Calculated properties

GaIr$_{5}$Mg$_{2}$Si$_{2}$ [P4/mbm] was studied in r2SCAN, where its permittivity at 633 nm (ε1) equals -1.5 and its permittivity at 633 nm (ε2) equals 14.